Calculated properties

Within DFT-HSE06, Ag₂CsBr₂Cl in Cmcm is found to have a calculated band gap of 3.5 eV.
Within r2SCAN+D3(BJ), Bi₂BaO₄ in C2/m is found to have a calculated band gap of 3.0 eV.